ordered Cd0.25Zn0.75Te in No. 215 was studied in r2SCAN+rVV10, where its shear modulus G equals 21.0 GPa, its Young's modulus (Y) equals 55.3 GPa, its Poisson ratio equals 0.31, its density ρ equals 5.73 g/cc, its bulk modulus (K) equals 49.4 GPa and its A_U equals 0.70. Au7Cu2 in No. 162 was studied in r2SCAN, where its shear modulus G equals 24 GPa and its Young's modulus (Y) equals 70 GPa. Y4SeS2 in R-3m was studied in r2SCAN, where its shear modulus G equals 41.8 GPa, its Young's modulus (Y) equals 106 GPa, its Poisson ratio equals 0.27, its density ρ equals 4.89 g/cc and its bulk modulus (K) equals 76.7 GPa. NbSnO4 in No. 8 was studied in r2SCAN, where its shear modulus G equals 60.8 GPa, its Young's modulus (Y) equals 161 GPa, its Poisson ratio equals 0.33, its density ρ equals 5.76 g/cc, its bulk modulus (K) equals 156 GPa and its A_U equals 0.74. Within r2SCAN+U, ordered Ba0.125Sr0.875CuF4 in No. 97 is found to have a shear modulus G of 26 GPa and a Young's modulus (Y) of 69 GPa. TiCoTeO6 in No. 163 was studied in r2SCAN+U, where its shear modulus G equals 63.9 GPa, its Young's modulus (Y) equals 167 GPa, its Poisson ratio equals 0.31, its density ρ equals 5.47 g/cc, its bulk modulus (K) equals 135 GPa and its A_U equals 0.53. ordered Mg0.5Cd0.5Zr in No. 99 was studied in r2SCAN, where its shear modulus G equals 34 GPa and its Young's modulus (Y) equals 89 GPa. Within r2SCAN, TiAlCuS4 in No. 74 is found to have a shear modulus G of 43.8 GPa, a Young's modulus (Y) of 114 GPa, a Poisson ratio of 0.30, a density ρ of 3.58 g/cc, a bulk modulus (K) of 97.3 GPa and an A_U of 0.47. Ir3Rh2Ba2B4 in No. 69 was studied in r2SCAN, where its shear modulus G equals 90.5 GPa, its Young's modulus (Y) equals 232 GPa, its Poisson ratio equals 0.28, its density ρ equals 11 g/cc, its bulk modulus (K) equals 172 GPa and its A_U equals 0.24. NiTi2B3 in No. 164 was studied in r2SCAN, where its shear modulus G equals 131 GPa and its Young's modulus (Y) equals 325 GPa. LaPdPt2Si2 in P-3m1 was studied in r2SCAN, where its shear modulus G equals 51.1 GPa, its Young's modulus (Y) equals 137 GPa, its Poisson ratio equals 0.34, its density ρ equals 10.6 g/cc, its bulk modulus (K) equals 144 GPa and its A_U equals 1.3. Within r2SCAN, Er4Te4O26S4 in No. 2 is found to have a shear modulus G of 25.0 GPa, a Young's modulus (Y) of 57.4 GPa, a Poisson ratio of 0.15, a density ρ of 5.09 g/cc, a bulk modulus (K) of 23.7 GPa and an A_U of 1.8. InZnCl3 in No. 1 was studied in r2SCAN, where its shear modulus G equals 5 GPa and its Young's modulus (Y) equals 12 GPa. AlZn in No. 8 was studied in r2SCAN, where its shear modulus G equals 31.6 GPa, its Young's modulus (Y) equals 84.7 GPa, its Poisson ratio equals 0.34, its density ρ equals 5.02 g/cc, its bulk modulus (K) equals 89.0 GPa and its A_U equals 1.2. Within r2SCAN+U, ZnMnWO6 in P42nm is found to have a shear modulus G of 96.3 GPa, a Young's modulus (Y) of 251 GPa, a Poisson ratio of 0.30, a density ρ of 7.11 g/cc, a bulk modulus (K) of 210 GPa and an A_U of 1.3. Within r2SCAN+rVV10, CrSb3S8 in No. 166 is found to have a shear modulus G of 24.8 GPa, a Young's modulus (Y) of 61.2 GPa, a Poisson ratio of 0.23, a density ρ of 4.20 g/cc, a bulk modulus (K) of 29.7 GPa and an A_U of 3.8.